First-principles data

MoCoRhCu (I-4m2, no. 119) was studied in GGA-PBEsol, where its lowest optical phonon frequency at Γ (imaginary shown as negative) equals 154.7 cm⁻¹, its basal-plane resistivity due to electron-phonon scattering at 300 K equals 21.24 μΩ-cm, its c-axis electron-phonon resistivity at 300 K equals 55.34 μΩ-cm, its total EPC strength λ equals 0.468 and its 300 K electron mean free path equals 3.957 nm.